Crystal & Space group & Method & Unit-cell volume [Å³] & Number of formula units Z \\
\hline
NaMo$_3$Se$_3$ & P6$_3$/m & r²SCAN & 299.2 & 2 \\